Computed values

| compound | symmetry | functional | result |
|---|---|---|---|
| YHg3Br6 | C2/m | r2SCAN+rVV10 | cell volume 1263 Å³; number of formula units Z 4; volume per atom 31.58 Å³ |
| Co2InAg3Cu4 | Amm2 | DFT (r2SCAN) | cell volume (Z = 2) 284.3 Å³ |
| SrMgO2 | P4/mmm | PBE+D3(BJ) | cell volume (Z = 1) 55.85 Å³ |
| Li4CuAlSe4 | I222 | r2SCANh | cell volume 374.2 Å³; number of formula units Z 2; volume per atom 18.71 Å³ |
| K5BP2Cl2 | Cmmm | r2SCAN+rVV10 | cell volume 609.2 Å³; number of atoms in the cell 20 |
| CoOs3 | I4/mmm | DFT (r2SCAN) | cell volume 110.6 Å³; number of atoms in the cell 8 |
| Tm2Te4O11 | C2/c | DFT (r2SCAN) | cell volume 960.8 Å³; number of formula units Z 4 |
| ThGeSe | I4/mmm | DFT (PBEsol) | cell volume 280.2 Å³; number of formula units Z 4 |
| LiBaP | P-6m2 | DFT (r2SCAN) | cell volume (3 atoms) 76.94 Å³ |
| TaW6 | Fmmm | EAM (force field) | cell volume 450.8 Å³; number of formula units Z 4 |
| PdCu5Sn6 | P-3m1 | AM05 | cell volume (Z = 1) 221.4 Å³ |
| Ba4Zr2Nb10O17F2 | I4/mmm | DFT (r2SCAN) | cell volume 995.4 Å³; number of atoms in the cell 70 |
| Au2In2C3 | R3m | DFT (r2SCAN) | cell volume (hexagonal axes, 21 atoms) 353.7 Å³ |
| CoNi5 | P4/mmm | optB88-vdW | cell volume 64.77 Å³; number of formula units Z 1 |
| B11 TiAg | - | DFT (PBEsol) | cell volume (Z = 2) 66.29 Å³ |
| Li2TaNbO6 | C2/c | MACE-MPA-0 (machine-learned potential) | cell volume 505.9 Å³; number of formula units Z 4 |
| CoGeMoSe6 | Pnma | r2SCAN+rVV10 | cell volume (Z = 4) 744.1 Å³ |
| δ′-Ti2N | I41/amd | PET-OMat-S (machine-learned potential) | cell volume (12 atoms) 153.3 Å³ |
| Ag5Cu2 | C2/m | DFT (r2SCAN) | cell volume 220.8 Å³; number of formula units Z 2; volume per atom 15.77 Å³ |
| Ga2Al3PAs4 | I-4m2 | PET-OMat-S (machine-learned potential) | cell volume 461.1 Å³; number of formula units Z 2 |
| Lu3Ga2Al3O12 | Ia-3d | DFT (r2SCAN) | cell volume 1746 Å³; number of formula units Z 8 |
| Hf2ZrTiS4Se4 | C2/m | HSE06+D3(BJ) | cell volume (24 atoms) 522.0 Å³ |
| ZrNb3 | Cmmm | DFT (r2SCAN) | cell volume 153.3 Å³; number of formula units Z 2 |
| CSb7 | P-3m1 | r2SCAN+rVV10 | cell volume 1359 Å³; number of formula units Z 6 |